DFT results

Formula; Symmetry; System; Functional; Remark; Result; expt.
Ca2Ga3Al2; C2/m; -; r²SCAN; metallic, and in good metals electrons carry most of the heat; "Pugh ratio (K/G) 1.47; speed of sound (longitudinal) 5.11 km s⁻¹; shear sound velocity 3.05 km s⁻¹; mean sound speed 3.38 km s⁻¹; Debye temperature 365 K; minimal lattice thermal conductivity (k_min) 0.82 W m⁻¹ K⁻¹"; -
Sc₄Rh₂CuAg; R3̄m, No. 166; -; r²SCAN; -; bulk modulus K 119 GPa; -
Sc₂V₄Si₃C₃; C2/c, No. 15; -; r²SCAN; -; "Sc 3d PDOS per atom integrated over occupied states 1.9; centre of gravity of the occupied Sc 3d states with respect to the Fermi energy -2.75 eV; V 3d PDOS per atom integrated over occupied states 3.9; centre of gravity of the occupied V 3d states with respect to the Fermi energy -2.70 eV; Si 3p PDOS per atom integrated over occupied states 3.0; C 2p PDOS per atom integrated over occupied states 3.3"; -
ZrZnSb₂; Amm2, No. 38; -; r²SCAN; -; "reflectance dip wavelength 400 nm; reflectance at the dip 46 %"; -
Ba₂SrSeO₆; Fm3̄m, No. 225; -; r²SCAN; -; "conduction-band density-of-states effective mass 0.54 m0; effective conduction band density of states (300 K) 9.9e+18 cm^-3; energy distance from the lowest conduction band to the next 1.64 eV; hole effective mass 2.9 m0; hole density-of-states effective mass 9.0 m0; valence-band effective DOS at 300 K 6.7e+20 cm^-3"; -
ordered Mg₀.₄Cd₀.₆S; R3m, No. 160; under biaxial strain of +1.5% in the (0001) plane; r²SCAN; -; "lattice constant a 4.158 Å; unit-cell parameter c 49.50 Å; crystal density 3.671 g/cc; ⟨d_NN⟩ 2.499 Å; distance from cadmium to the closest atom in its first coordination shell 2.546 Å; longest Cd bond length in the first coordination shell 2.555 Å"; -
ordered SrTe₀.₈Se₀.₂; I4/mmm, No. 139; -; r2SCAN + spin-orbit coupling; -; "intrinsic S_aa(900 K) -302 μV/K; intrinsic S_cc(900 K) -722 μV/K"; -
zinc-blende CuCl; F-43m; -; BEEF-vdW; -; bulk modulus K 40 GPa; bulk modulus 39.33 GPa (zincblende, single crystal, adiabatic, ultrasonic pulse)